Computed values

We ran DFT (r2SCAN) on Sr$_2$Pt$_3$Zn$_6$ (P$\bar{6}$2m) and found that its unit cell volume is 216.1 Å³ and its number of formula units Z is 1.

When 1T-SiTe2 (P-3m1) is calculated with r2SCAN+rVV10, the unit cell volume is 83.73 Å³ and the number of formula units Z is 1.

We ran PET-MAD-S 1.6 (machine-learned potential) on AlY (Pm$\bar{3}$m) and found that its unit-cell volume (Z = 1) is 46.87 Å³ and its volume per atom is 23.43 Å³.

We ran DFT (PBEsol) on Y$_4$BiTe$_3$ (I4/mmm) and found that its cell volume is 458.4 Å³ and its number of atoms in the cell is 16.

We ran r2SCAN+rVV10 on MgBiSbF12 (P1) and found that its unit cell volume is 194.6 Å³ and its number of atoms in the cell is 15.

We ran DFT (LDA) on CdGe$_4$Se$_5$ (I4/mmm) and found that its unit-cell volume (20 atoms) is 437.0 Å³.

We ran rVV10 on C8H8I4 (P21/c) and found that its volume of the unit cell is 604.3 Å³ and its number of formula units Z is 2.

When Rh$_2$Co (P$\bar{3}$m1) is calculated with r2SCAN+rVV10, the unit cell volume (Z = 2) is 76.95 Å³.